Simulation summary

When the 2D heterostructure GeI2/BiClTe is calculated with r²SCAN+rVV10, the interlayer adhesion energy is 10.47 meV Å⁻², the interfacial distance is 3.737 Å and the interface dipole barrier is -0.05 eV.
When ZnNi7Sb2 (space group I4/mmm, #139) is calculated with DFT-r2SCAN, the calculated band gap is 0.0 eV.
When Ga3AuZr2 (space group R-3m, #166) is calculated with WC, the DOS near E_F (about ±0.2 eV) is 0.522 states/eV per atom.
We ran r²SCAN+rVV10 on a Pmmn Cu3Al (001)/P2_1/c MoO2 (010) junction and found that its work of separation W_sep is 1.55 J/m², its d_min (film–substrate) is 1.77 Å and its work function difference (Cu3Al minus MoO2) is -1.70 eV.
We ran rVV10 on TiHf2S6 (space group P-3m1, #164) (+2% biaxial strain in the (0001) plane, other dimensions held) (remark: without LO-TO splitting) and found that its top zone-centre optical mode is 317 cm⁻¹.
We ran DFT-r2SCAN on Rh4TiHf5 (space group P4/mmm, #123) (remark: metallic, and in good metals electrons carry most of the heat) and found that its Pugh's ductility index (B/G) is 3.08, its longitudinal speed of sound is 4.33 km/s, its S-wave velocity V_S is 2.06 km/s, its average speed of sound is 2.32 km/s, its Θ_D is 265 K and its κ_min is 0.69 W/m·K.
When PaSc2Na2Se6 (space group C2/m, #12) is calculated with r²SCAN+rVV10 shifted to the HSE06 gap, the calculated energy difference ΔE (absorption onset minus band gap) is 0.04 eV, the energy at which direct absorption first reaches 10 per micrometre is 3.98 eV, the direct optical absorption coefficient α at λ = 589 nm is 8.2 per μm and the theoretical maximum power conversion efficiency of a 0.5 μm thick solar cell from direct absorption is 23.3 %.
We ran r²SCAN+U on UMgF5 (space group C2/c, #15) and found that its saturation magnetisation μ_0M_s is 0.32 T.
We ran DFT-r2SCAN on the neutral H_i defect in ZnTi3N (space group P6_3/mmc, #194) (30-atom cell) and found that its DOS near E_F (about ±0.4 eV) is 0.414 states/eV per atom.
When RbSnP2S7 (space group C2) is calculated with r²SCAN+rVV10, the average Bader charge of Rb is 0.87 e, the average Bader charge of Sn is 1.39 e, the average Bader charge of P is 1.62 e and the average Bader charge of S is -0.78 e.
When Ir4TaLa2Si3 (space group P-4m2, #115) is calculated with DFT-r2SCAN, the L* is 70, the a* is 2, the CIELAB b* (+ yellow, − blue) is -4 and the C* (CIELAB color) is 4.
When the (110) surface of β-brass (CuZn) (space group Pm-3m) is calculated with DFT-r2SCAN, the adsorption energy E_ads of H at the r2SCAN level is -0.207 eV.
We ran DFT-r2SCAN on Bi2CuPt7Sb2 (space group I4/mmm, #139) and found that its Pt 5d PDOS at E_F (states/eV/Pt atom) is 0.49, its Cu 3d PDOS at E_F (states/eV/Cu atom) is 0.48, its Bi 6s PDOS at E_F (states/eV/Bi atom) is 0.051, its Bi 6p PDOS at E_F (states/eV/Bi atom) is 0.43, its Sb 5s PDOS at E_F (states/eV/Sb atom) is 0.048 and its Sb 5p PDOS at E_F (states/eV/Sb atom) is 0.55.
When the (010) surface of Cd2ZnO3 (space group Imm2) (ending in Cd over O, from the bulk band edges) is calculated with DFT-r2SCAN, the surface electron affinity χ is 5.5 eV.
When the La (111)/V2C (111) interface is calculated with r²SCAN+rVV10, the work of separation W_sep is 2.92 J/m², the W_ad (capped at 2γ_metal) is 1.70 J/m², the wetting angle is 0 degrees and the film–substrate separation is 1.67 Å.
We ran DFT-r2SCAN on Sn2GaY (space group I4/mmm, #139) and found that its compression modulus is 66 GPa.
We ran DFT-r2SCAN on the neutral V_Si defect (next to 6 Au and 3 Y) in AuYSi (space group P31m, #157) (27-atom cell, from the pure elements) and found that its defect formation energy is 0.7 eV.
We ran DFT-r2SCAN on K3Bi5(PO4)6 (space group C2/c) and found that its nearest-neighbour P–O distance is 1.51 Å, its nearest-neighbour Bi–O distance is 2.18 Å and its nearest-neighbour K–O distance is 2.63 Å.
We ran PBEsol on HSE06 bands + spin-orbit coupling on n-type carriers in Zr3GeO8 (space group I-42m, #121) (remark: Along at least one direction, the mobility isn't converged; The power factor isn't converged with the carriers' mesh of wavevectors) and found that its drift mobility at 300 K is 14 cm²/(V s), its weighted mobility μ_w at 300 K is 56 cm²/(V s), its diffusion coefficient D at 300 K is 0.36 cm²/s, its transport relaxation time τ at 300 K is 11 fs, its conductivity effective mass m*_c at T = 300 K is 1.4 m_e and its total DOS mass m_d* at T = 300 K is 2.6 m_e.
We ran DFT (LDA) on SnZnCs2Te4 (space group I-42m, #121) and found that its elastic modulus C33 is 57.68 GPa, its elastic modulus C44 is 9.85 GPa, its Voigt-Reuss-Hill Poisson ratio ν_VRH is 0.285, its polycrystalline P-wave velocity is 2.570 km/s, its polycrystalline shear wave velocity is 1.409 km/s and its elastic-constant Debye temperature T_D is 142.2 K.
We ran DFT-r2SCAN on TiAu3 (space group Pmmn) and found that its volume per atom is 17 Å3/atom.
We ran DFT-r2SCAN on PtSr3LiO6 (space group R-3c, #167) and found that its plasma frequency is 1.02 eV, its √⟨v_F²⟩ is 1.04 ×10⁵ m/s, its electrical resistivity times electron MFP is 54.5 ×10⁻¹⁶ Ω m², its lowest free-carrier plasma energy is 0.87 eV, its maximum plasma frequency is 1.27 eV and its resistivity × MFP along the best axis is 40.3 ×10⁻¹⁶ Ω m².
We ran HSE06 + spin-orbit coupling on the interface of InAlN (18.75% In) with In0.0625Al0.6875Ga0.25N on a (10−10) GaN substrate and found that its E_c(In0.0625Al0.6875Ga0.25N) - E_c(In0.1875Al0.8125N) is 0.287 eV and its calculated E_g(In0.0625Al0.6875Ga0.25N) is 4.087 eV.
We ran HSE06 + spin-orbit coupling on n-type carriers in C4H6ClLiO6 (space group P-1, #2) (remark: The electrons are so heavy that they may hop rather than move in bands, which the calculation assumes) and found that its thermopower at 900 K for a doping level of 1e+18 cm⁻³ is -788 uV/K, its thermopower at 900 K for a doping level of 1e+19 cm⁻³ is -589 uV/K, its thermopower at 900 K for a doping level of 1e+20 cm⁻³ is -390 uV/K and its thermopower at 900 K for a doping level of 1e+21 cm⁻³ is -188 uV/K.